* orthorhombic SrAg2VS4 (I222): r2SCAN meta-GGA silver 4d density of states at the Fermi energy per eV per silver atom 0.068, strontium 4d density of states at the Fermi energy per eV per strontium atom 0.061, vanadium 3d density of states at the Fermi energy per eV per vanadium atom 1.39, sulfur 3p density of states at the Fermi energy per eV per sulfur atom 0.20